According to the study of a defect in DD-RSH-CAM (with r2SCAN+rVV10's lattice and size correction), the H interstitial in tetragonal Ga2InAg3Se6 [I-4, no. 82] has a defect acceptor ionization energy E_A − E_V from DD-RSH-CAM of 1.62 eV, a DD-RSH-CAM depth of the defect's deepest level from the nearer band edge of 0.15 eV, a DD-RSH-CAM donor level of H_i below the conduction band minimum of 0.15 eV and a ΔE_form(H_i, q = +1, E_F = E_VBM) from DD-RSH-CAM with a H2(g) reservoir of 0.49 eV.